DFT results

Formula	Symmetry	System	Functional	Remark	Result
CuNbO3	Pnma	-	DFT-r2SCAN	-	ΔE_hull 97 meV atom⁻¹; energy of cohesion 5.85 eV/atom; density ρ 6.04 g/cc
Ni3Zn5	#139	-	DFT-r2SCAN	-	unscreened Drude plasma energy 5.26 eV; lowest of the three principal unscreened plasma energies 5.17 eV; energy of the lowest-lying plasmon 13.93 eV; −Re(ε)/Im(ε) at a wavelength of 633 nm 0.62; solar absorptivity of the opaque material 34 %; luminous transmittance of a 10 nm thick film 40 %
magnesium oxide (MgO)	-	H interstitial next to a N-on-O substitution	DFT-HSE06	-	metastable (2+/3+) charge transition level above the VBM 0.12 eV; metastable (2+/3+) charge transition level below the CBM 6.42 eV; metastable (2-/1-) charge transition level above the VBM 4.55 eV; metastable (2-/1-) charge transition level below the CBM 1.99 eV
SrCaSn3	#63	-	DFT-r2SCAN	-	Sn–Sn nearest-neighbor distance 2.84 angstrom; Ca–Sn nearest-neighbor distance 3.24 angstrom; Sr–Sn nearest-neighbor distance 3.59 angstrom
Li2Zn4O5	#82	-	DFT-r2SCAN	-	density ρ 4.95 g/cc; ΔE vs. competing phases 31 meV atom⁻¹; energy of cohesion 3.82 eV/atom
Zn6TiO8	Fm-3m	-	DFT-PBEsol	-	total (electronic + ionic) dielectric constant 28
GaCr2O6	#136	-	r²SCAN+U	-	real part of the dielectric function at 633 nm 0.68; imaginary relative permittivity (2nk) at 633 nm 2.5
Na2MgAlF7 weberite	-	-	DFT-r2SCAN	without LO-TO splitting	highest phonon wavenumber at q = 0 (without LO–TO splitting) 656 1/cm
CdCr2Se3S	#44	-	DFT-r2SCAN	-	mean Bader effective charge Q_B of Cd 0.85 e; mean Bader effective charge Q_B of Cr 1.32 e; mean Bader effective charge Q_B of Se -0.84 e; mean Bader effective charge Q_B of S -0.98 e
MgMnSc4S8	#160	at 300 K	DFT-r2SCAN	-	κ_L along a in a single 100 nm grain 2.8 W/m·K; lattice thermal conductivity κ_L of an individual 100 nm crystallite along the b axis 2.8 W/m·K; lattice thermal conductivity along the c axis within a single 100 nm grain 2.4 W/m·K
Co3Au2Ga8	#65	-	DFT-r2SCAN	-	mean Bader effective charge Q_B of Co -0.44 e; mean Bader effective charge Q_B of Au -0.97 e; mean Bader effective charge Q_B of Ga 0.41 e
Na4SiSe4	#62	-	r²SCAN+rVV10	-	enthalpy of formation -1.1 eV/atom